DFT results

Y2CS [P63/mmc]
functional: AMSET (on HSE06's bands)
μe in the photodiode: 311.8 cm²/Vs
hole mobility in the photodiode: 128.5 cm²/Vs

ordered Sc0.5In0.5N [Pna21]
functional: AMSET (on r²SCAN's bands)
μe in the photodiode: 173.7 cm²/Vs
hole mobility in the photodiode: 6.8 cm²/Vs